First-principles data

the zirconium nitride Zr2N (space group #136) was studied in DFT (r2SCAN), where its mean imaginary dielectric constant ε₂ due to interband transitions at wavelengths of 800 to 2500 nm equals 23.
Y4SnSbTe2 (space group #10) was studied in r2SCAN+rVV10, where its mean imaginary dielectric constant ε₂ due to interband transitions at wavelengths of 800 to 2500 nm equals 4.4.
Within r2SCAN+rVV10, the europium tin arsenide Eu5Sn2As6 (space group #55) is found to have a mean imaginary dielectric constant ε₂ due to interband transitions at wavelengths of 800 to 2500 nm of 11.
Within DFT (r2SCAN), intermetallic Ag3Au2Zn4 (space group #12) is found to have a mean imaginary dielectric constant ε₂ due to interband transitions at wavelengths of 800 to 2500 nm of 21.